Computed values

According to PBEsol, TlBiS2 (space group R3m) has a cell volume V (hexagonal axes, Z = 3) of 317.0 Å³.
According to r2SCAN+rVV10, CsTl2PaI8 (space group P2/m) has a cell volume V (12 atoms) of 555.1 Å³.
At the PBEsol level, PtNi8 (space group I4/mmm) shows a cell volume V of 197.5 Å³ and a number of atoms in the cell of 18.
According to PBEsol, Ta2Re3 (space group R-3m) has a cell volume V (hexagonal axes) of 235.2 Å³ and a number of atoms in the cell of 15.
According to PBE, Sr2TiNbO6 (space group P4/mmm) has a cell volume V of 128.3 Å³, a number of atoms in the cell of 10 and a volume per atom of 12.83 Å³.
At the r2SCAN+rVV10+SOC level, carbon tetrabromide (space group C2/c) shows a cell volume V of 578.6 Å³ and a number of formula units Z of 4.
At the rev-vdW-DF2 level, WHfSe4 (space group P3m1) shows a cell volume V of 136.2 Å³ and a number of atoms in the cell of 6.
According to r²SCAN, Tl2TeS3 (space group Pnma) has a cell volume V of 690.0 Å³ and a number of formula units Z of 4.
According to PET-MAD-S 1.6 (machine-learned potential), AgSiF6 (space group P-1) has a cell volume V (Z = 1) of 97.29 Å³.
According to PET-OMATPES (a learned potential that was trained on r2SCAN), at its own relaxed structure and not DFT's, Au2HfAl (space group Fm-3m) has a cell volume V of 282.1 Å³ and a number of atoms in the cell of 16.
According to r²SCAN, Mg2TaO4 (space group Cm) has a cell volume V (84 atoms) of 948.4 Å³.
At the r²SCAN level, silica (space group P6_322) shows a cell volume V of 188.1 Å³ and a number of formula units Z of 4.
At the r²SCAN level, Cu5GaP (space group P4/mmm) shows a cell volume V (Z = 1) of 89.11 Å³ and a volume per atom of 12.73 Å³.
At the PBEsol level, PbGe (space group I-4m2) shows a cell volume V of 99.76 Å³ and a number of formula units Z of 2.
According to r2SCAN+rVV10, Tl3GaF6 (space group P2_1/c) has a cell volume V of 350.4 Å³, a number of formula units Z of 2 and a volume per atom of 17.52 Å³.
At the r2SCAN+U+rVV10 level, KSnVCl6 (space group P312) shows a cell volume V of 258.9 Å³ and a number of formula units Z of 1.